Computed values

- V2O3F2 [P-1, No. 2]: hybrid DFT (HSE06) maximum absolute site-projected moment within V spheres 0.80 μ_B, maximum absolute site-projected moment within O spheres 0.11 μ_B
- C15H12FN3O [P2_1, No. 4]: hybrid DFT (HSE06) theoretical direct gap Eg^dir 3.68 eV, theoretical band gap including spin-orbit coupling 3.68 eV
- Ni4Ag [I4/m, No. 87]: SevenNet-l3i5 (machine-learned potential) average volume per atom 12 A^3/atom
- MnPdPt2O6 [Cmmm, No. 65]: r2SCAN+rVV10 (remark: not the ground state) E_form -1.0 eV per atom
- C4N5S3 [P-1], at 1.5 GPa: r2SCAN+rVV10 electronic density of states near the Fermi level (within about 0.4 eV) 0.161 states/eV per atom
- NiAl(110) on TiO2(101) (anatase structure): r2SCAN+rVV10 with HSE06 band edges Schottky barrier height for electrons 0.13 eV
- Si2Se3S [Cm]: r2SCAN and r2SCAN+rVV10 (remark: signs depend on the cell's orientation) r11 Pockels coefficient 0.53 pm/V, r51 Pockels coefficient -0.10 pm/V, r53 Pockels coefficient -0.09 pm/V, r13 Pockels coefficient -0.03 pm/V, r62 Pockels coefficient 0.03 pm/V, r42 Pockels coefficient -0.02 pm/V
- K2Co3S4 [Fmmm, No. 69]: DFT (r2SCAN) Nv at 300 K 5.2e+20 cm^-3, energy separation to the next valence band of the same spin 0.00 eV, energy separation between the spin-up and spin-down valence-band maxima 0.19 eV
- ordered Al0.625Ga0.375P0.5As0.5 [Cm, No. 8]: PET-MAD-S 1.6 (machine-learned potential) average volume per atom 22 A^3/atom
- Rh3GeBi2 [Cm, No. 8], Pb atom occupying a Bi lattice site, 1 of 12 replaced: SG4 electronic density of states near the Fermi level (within about 0.4 eV) 0.543 states/eV per atom
- NbBr2I2 [Immm, No. 71], S atom occupying a Br lattice site, 1 of 12 replaced: GW (G₀W₀@r2SCAN) theoretical widest gap in the density of states around EF 1.441 eV, theoretical highest occupied to lowest unoccupied eigenvalue gap 1.441 eV
- ordered SrZr0.5Ti0.5O3 [C2/m, No. 12], neutral vacancy on the Zr sublattice, 40 atoms per supercell, pure elements as reference: SevenNet-l3i5 (machine-learned potential) formation energy 14.7 eV
- CoNi2Zn [Cmmm, No. 65]: DFT (r2SCAN) average Bader volume of Co 11.0 Å^3, average Bader volume of Ni 11.5 Å^3, average Bader volume of Zn 10.7 Å^3
- Eu2BN2Cl [R-3m]: DFT (r2SCAN) theoretical band gap 0.0 eV
- LiScSeTe [R3m, No. 160]: DFT (PBEsol) (remark: without LO-TO splitting) maximum zone-center phonon frequency (no LO-TO splitting) 349 cm^-1
- VCr2C [Cmcm, No. 63], Al at infinite dilution: DFT (r2SCAN) (remark: it replaces V; with a chemical potential of -1.2 eV for the replaced atom) impurity solution energy relative to its pure element -0.43 eV
- InAl2Sb3 [Cc], holes: r2SCAN with spin–orbit coupling (remark: The undoped crystal's own electrons and holes change the coefficient by 10 μV/K or more up to 10¹⁸ per cm³ at 900 K, and the second set's often at heavier doping and lower temperature too. Those values hang on the gap, and on giving electrons and holes the same relaxation time. r2SCAN usually makes a gap too narrow. HSE06 gives these bands a gap of 1.39 eV) maximum power factor divided by relaxation time at 600 K with a Seebeck coefficient magnitude of at least 100 μV/K 16 ×10¹⁰ W/(m K² s)
- Y2TeSe2 [Immm]: PBEsol, with HSE06's band energies p-type Seebeck coefficient magnitude predicted by that model for 10¹⁸ carriers/cm³ 350 μV/K, HSE06 valence-band density-of-states mass 0.41 m_0, electron mobility weighted by the density-of-states effective mass to the power 3/2 27 cm2/V·s, μ(m*_DOS/m0)^(3/2) for holes 24 cm2/V·s, ambipolar carrier mobility 85 cm2/V·s
- La4Ti3O12 [R-3, No. 148]: DFT (r2SCAN) E(VB) − E(VB−1) 0.08 eV
- ZnInAsTe [R3m], Eu on In's site: r2SCAN+rVV10 with HSE06 band edges (remark: further charges may be stable) (−1/0) thermodynamic transition level above the valence band edge 0.74 eV, (−1/0) thermodynamic transition level below the conduction band edge 0.28 eV
- Fe5Pt3 [P4/mmm], (102) surface: DFT (r2SCAN) surface energy σ 2.2 J/m^2
- cubic CoCr2O4(111)/hexagonal MoSe2(0001) heterostructure: r2SCAN+rVV10 with HSE06 band edges valence-band edge of CoCr2O4 above that of MoSe2 -0.860 eV, conduction-band edge of CoCr2O4 above that of MoSe2 1.59 eV
- Tl2Zr2SnSe6 [C2/m, No. 12]: r2SCAN+rVV10 shifted to the HSE06 gap index of refraction for b-polarized light (589 nm) 3.81, index of refraction at 589 nm for light polarized 3° from the c-axis 3.67, n(589 nm) nearly ⊥ bc 4.40
- Mg3VO4 [Cmmm, No. 65], at T = 600 K: r2SCAN+U lattice thermal conductivity (κl) along [100] 14 W/m-K, κph ∥ b 12 W/m-K, c-axis lattice thermal conductivity 16 W/m-K